DFT results

Zn4BeS5 [I-4m2], interstitial S
functional: r2SCAN with HSE06 band edges
zero-phonon line (ZPL) for electron capture at q = +1: 2.64 eV
structural relaxation energy after a defect of charge +1 captures an electron: 0.50 eV
peak emission energy E_em for electron capture at charge +1 (if radiative): 2.13 eV
emission bandwidth at room temperature for electron capture by a center of charge +1: 0.43 eV

NiAs-type BaO, O-site vacancy
functional: r2SCAN with HSE06 band edges
remark: further charges may be stable
zero-phonon energy for hole capture at a centre of charge +1: 2.14 eV
lattice relaxation energy for hole capture by the +1 charge state: 0.62 eV
average vibrational quantum for hole capture by a center of charge +1: 37 meV
lower limit of the Huang-Rhys parameter for hole capture at q = +1: 16.8
classical energy barrier for hole capture by multiphonon emission at charge +1: 0.94 eV
photoluminescence peak energy for radiative recombination of a valence-band hole with the defect in charge state +1: 1.52 eV

breathing pyrochlore CuInCr4S8
functional: DFT (r2SCAN)
calculated VBM–CBM gap: 1.13 eV

Sr2Mg12In7 [P-3]
functional: DFT (r2SCAN)
remark: elastically unstable
crystal density: 3.88 g/cm^3